DFT results

We ran r2SCAN on Hf2CN (space group R-3m, No. 166) and found that its calculated density is 13.20 g cm⁻³, its energy relative to competing phases is 9 meV atom⁻¹, its atomization energy per atom is 7.90 eV/atom and its N(EF) is 0.22 per eV per atom.